Calculated properties

* dibarium silicide (Ba₂Si) [Pnma], p-type carriers: HSE06+SOC Seebeck coefficient (1e+18 cm⁻³ doping, 600 K) 144 μV K⁻¹, Seebeck coefficient (1e+19 cm⁻³ doping, 600 K) 314 μV K⁻¹, Seebeck coefficient (1e+20 cm⁻³ doping, 600 K) 160 μV K⁻¹, Seebeck coefficient (1e+21 cm⁻³ doping, 600 K) 87 μV K⁻¹